Calculated properties

Ba5SrLa2Sn8 [I4/mmm, tetragonal] by HSE12 → unit-cell volume (32 atoms) 1143 Å³
SnGeO4 [Cmmm, orthorhombic] by DFT (PBE) → unit-cell volume (12 atoms) 133.8 Å³